We ran r2SCAN meta-GGA on Ba35GeO36 [#156] and found that its unit cell volume is 1493 Å³ and its number of atoms in the cell is 72.
We ran rigid-ion Morse (force field) on ordered Mg0.75Zn0.25O [#215] and found that its unit cell volume (8 atoms) is 96.02 Å³.
When Ta5W3 [Im-3m] is calculated with DFT (PBEsol), the unit cell volume is 268.6 Å³ and the number of formula units Z is 2.
When BeAl2SiN4 [#121] is calculated with r2SCAN+rVV10, the unit cell volume is 149.9 Å³ and the number of formula units Z is 2.
When Sc5Mo [#8] is calculated with r2SCAN meta-GGA, the unit cell volume is 274.6 Å³ and the number of formula units Z is 2.
We ran r2SCAN meta-GGA on Zr5BeSn3 [#193] and found that its unit cell volume (18 atoms) is 374.6 Å³.
We ran r2SCAN meta-GGA on TbW4C4 [#87] and found that its unit cell volume (Z = 2) is 225.7 Å³ and its volume per atom is 12.54 Å³.
When simple cubic Sn is calculated with DFT (PBEsol), the unit cell volume (1 atom) is 27.97 Å³.
When L12 FeNi3 [Pm-3m] is calculated with PBE+D3, the unit cell volume is 43.12 Å³ and the number of atoms in the cell is 4.
When Hf2Co2In [#127] is calculated with PET-OMat-S (machine-learned potential), the unit cell volume (Z = 2) is 167.4 Å³.
We ran OFR2 on Mg2Pd3Sb [P-3m1] and found that its unit cell volume is 97.82 Å³, its number of formula units Z is 1 and its volume per atom is 16.30 Å³.
We ran DFT (PBE) on Y2ZnCu [#225] and found that its unit cell volume is 352.0 Å³ and its number of atoms in the cell is 16.
We ran SOGGA on Ba2Cu2HfSe5 [#12] and found that its unit cell volume (20 atoms) is 471.0 Å³.
We ran DFT (PBEsol) on MgCd2ZnTe4 [#25] and found that its unit cell volume is 258.5 Å³ and its number of formula units Z is 1.
When TiV2RuO6 [#146] is calculated with PET-OMat-S (machine-learned potential), the unit cell volume (hexagonal axes, Z = 3) is 320.1 Å³.
When Ba8Ru7O24 [#164] is calculated with r2SCAN meta-GGA, the unit cell volume (39 atoms) is 542.5 Å³.
We ran PBE+U on AgCr11O17 [#160] and found that its unit cell volume (hexagonal axes, 87 atoms) is 1107 Å³.
We ran DFT (PBEsol) on YNi2Zn4 [P42/mnm] and found that its unit cell volume (14 atoms) is 204.8 Å³.
When PtPb4 [Ccce] is calculated with r2SCAN meta-GGA, the unit cell volume is 553.2 Å³ and the number of atoms in the cell is 20.
We ran DFT (PBEsol) on MgGeO3 ilmenite and found that its unit cell volume (hexagonal axes, Z = 6) is 293.3 Å³.
We ran DFT (PBEsol) on Sr4MgO5 [#87] and found that its unit cell volume (20 atoms) is 310.1 Å³ and its volume per atom is 15.51 Å³.
When V3B4As [P-6m2] is calculated with r2SCAN meta-GGA, the unit cell volume is 74.96 Å³, the number of atoms in the cell is 8 and the volume per atom is 9.370 Å³.
When Hf6MnTe2 [#189] is calculated with r2SCAN meta-GGA, the unit cell volume is 185.8 Å³, the number of formula units Z is 1 and the volume per atom is 20.65 Å³.
When ZrPdSn [#216] is calculated with PET-MAD-S 1.6+D3(BJ) (machine-learned potential), the unit cell volume is 252.7 Å³, the number of formula units Z is 4 and the volume per atom is 21.06 Å³.